TaSe₃ (102̄)/Ag₂GeS₃ (100) interface by r²SCAN+rVV10 → shortest distance across 3.14 Å, interface dipole 0.02 eV